Calculated properties

Sc3Rh2 in P4/mmm was studied in r2SCAN, where its 450 nm reflectance equals 34 %, its 550 nm reflectance equals 45 %, its 633 nm reflectance equals 53 % and its 650 nm reflectance equals 54 %.
the crystalline NbTiN2–amorphous HfSiO4 interface, with 4.5 interfacial O atoms per nm² was studied in r2SCAN with HSE06 band edges (remark: a learned potential made the glass; doubtful), where its Schottky barrier height for holes equals 3.597 eV.
ScZn3GaSe6 in R3m was studied in HSE06, where its volume per atom equals 23.8 Å^3/atom.
Within r2SCAN+U, Ba4Ni3Cr(P2O7)4 in P1 is found to have a D_calc of 4.26 g/cm^3 and a decomposition energy (negative if stable) of 11 meV per atom.
Within r2SCAN+rVV10, C15H16N4O in P-1 is found to have a ΔE_hull of 197 meV per atom, a cohesive energy (E_coh) of 4.94 eV atom⁻¹ and a D_calc of 1.39 g/cm^3.
Y8P3NSe3 in R-3m was studied in r2SCAN, where its Y 4d electron count per atom (filled states) equals 1.9, its yttrium 4d band centre (filled states only, Fermi level at zero) equals -2.94 eV, its P 3p electron count per atom (filled states) equals 3.9, its phosphorus 3p band centre (filled states only, Fermi level at zero) equals -3.31 eV, its N 2p electron count per atom (filled states) equals 4.2 and its nitrogen 2p band centre (filled states only, Fermi level at zero) equals -3.69 eV.
When Cr2AlC (P63/mmc) is measured, the bulk modulus is 138 GPa (sound velocities). Cr2AlC in R-3m was studied in r2SCAN, where its bulk modulus B equals 136 GPa.
Within r2SCAN, Sc2PtZn in P4/mmm is found to have a N(EF) with SOC of 0.59 per eV per atom and a cohesive energy including spin-orbit coupling of 4.54 eV atom⁻¹.